We ran r²SCAN on Ir3NbMg2 (Cmmm) and found that its reflectance (λ = 450 nm) is 51 %, its reflectance (λ = 550 nm) is 49 %, its reflectance (λ = 633 nm) is 50 % and its reflectance (λ = 650 nm) is 50 %.